lutetium chromium boride LuCrB4 in No. 55 / r²SCAN / energy above the convex hull: 0.0 meV/atom / cohesive energy per atom: 6.16 eV per atom / electronic DOS g(EF): 0.03 per eV per atom / Sommerfeld constant without mass enhancement: 0.48 mJ/(mol K²) / calculated density: 7.95 g/cc
rhodium iridium telluride RhIrTe4 in No. 10 / r2SCAN+rVV10 / energy above the convex hull: 39 meV/atom / cohesive energy per atom: 4.28 eV per atom / electronic DOS g(EF): 0.55 per eV per atom / Sommerfeld constant without mass enhancement: 7.80 mJ/(mol K²) / calculated density: 9.22 g/cc / DFT+SOC formation energy: -0.370 eV per atom
MgPtTeO6 in No. 102 / r²SCAN / isochoric heat capacity CV at T = 50 K: 15.3 J/(mol K) / isochoric heat capacity CV at T = 100 K: 54.0 J/(mol K) / isochoric heat capacity CV at T = 200 K: 118.8 J/(mol K) / isochoric heat capacity CV at T = 298 K: 158.4 J/(mol K) / isochoric heat capacity CV at T = 600 K: 203.4 J/(mol K) / isochoric heat capacity CV at T = 1000 K: 216.0 J/(mol K)
Ba2Mg2Zn3 intermetallic in No. 12 / r²SCAN / energy above the convex hull: 72 meV/atom / cohesive energy per atom: 1.81 eV per atom / electronic DOS g(EF): 0.63 per eV per atom / Sommerfeld constant without mass enhancement: 10.36 mJ/(mol K²) / calculated density: 4.67 g/cc